Calculated properties

Formula	Space group	Case	Method	Result
EuNiIn2	Cmcm, #63	151Eu Mössbauer resonance	DFT (r2SCAN)	Eu IS vs. EuF3 -8.1 mm/s; e²qQ for Eu 10.61 mm/s; EFG Vzz (Eu) 8.44 ×10²¹ V/m²; EFG asymmetry parameter η at the Eu site 0.58
Fe2Ge3	P-4c2	-	AM05	local spin moment on Fe 0.00 μB
HfTaNbWC4	Cm	-1.5% uniaxial strain along [001]	PET-OMat-S (machine-learned potential)	average volume per atom 11 Å³/atom
HoMgIn	P-62m, #189	-	hybrid DFT (HSE06)	a-axis electrical conductivity per relaxation time σ/τ of the undoped material at 300 K 52 ×10¹⁸ per Ω m s; a-axis electrical conductivity per relaxation time σ/τ of the undoped material at 600 K 53 ×10¹⁸ per Ω m s; a-axis electrical conductivity per relaxation time σ/τ of the undoped material at 900 K 54 ×10¹⁸ per Ω m s; intrinsic c-axis conductivity per unit relaxation time (σc/τ) at T = 300 K 130 ×10¹⁸ per Ω m s; intrinsic c-axis conductivity per unit relaxation time (σc/τ) at T = 600 K 130 ×10¹⁸ per Ω m s; intrinsic c-axis conductivity per unit relaxation time (σc/τ) at T = 900 K 130 ×10¹⁸ per Ω m s